DFT results

We ran SevenNet-0 (machine-learned potential) on V3Cr5 in #123 (remark: without LO-TO splitting) and found that its maximum zone-center phonon frequency (no LO-TO splitting) is 283 cm^-1.

When AlSn3Cu2 in #42 (uniaxial strain ∥ [010]: -1.2%) is calculated with r²SCAN (remark: without LO-TO splitting), the maximum zone-center phonon frequency (no LO-TO splitting) is 181 cm^-1.

When TiSe2Br2 in #12 (keeping the ZrSe2Br2 lattice) is calculated with rVV10 (remark: without LO-TO splitting), the maximum zone-center phonon frequency (no LO-TO splitting) is 309 cm^-1.

When TiPb in #63 is calculated with PBEsol (remark: without LO-TO splitting), the maximum zone-center phonon frequency (no LO-TO splitting) is 247 cm^-1.

We ran r2SCAN+U on Ca2FePdO6 in #12 (remark: has imaginary modes; without LO-TO splitting) and found that its maximum zone-center phonon frequency (no LO-TO splitting) is 601 cm^-1.

We ran r²SCAN on TiCu2Ni2 in #139 (keeping the TiCu2Al2 lattice) (remark: without LO-TO splitting) and found that its maximum zone-center phonon frequency (no LO-TO splitting) is 202 cm^-1.

When SnSb2O6 in P-31m is calculated with r²SCAN (remark: without LO-TO splitting), the maximum zone-center phonon frequency (no LO-TO splitting) is 652 cm^-1.

We ran r²SCAN on Al6C3N2 in #166 (remark: without LO-TO splitting) and found that its maximum zone-center phonon frequency (no LO-TO splitting) is 858 cm^-1.

We ran SevenNet-0 (machine-learned potential) on In5N2Sb3 in #71 (remark: without LO-TO splitting) and found that its maximum zone-center phonon frequency (no LO-TO splitting) is 432 cm^-1.

We ran PET-OMat-S (machine-learned potential) on TiZrMoIr in #216 (remark: without LO-TO splitting) and found that its maximum zone-center phonon frequency (no LO-TO splitting) is 238 cm^-1.

We ran PBEsol on ScGaAlN3 in #164 (remark: without LO-TO splitting) and found that its maximum zone-center phonon frequency (no LO-TO splitting) is 742 cm^-1.

When germanium(IV) sulfide in #43 (uniaxial strain ∥ [010]: +1.6%) is calculated with r²SCAN (remark: without LO-TO splitting), the maximum zone-center phonon frequency (no LO-TO splitting) is 433 cm^-1.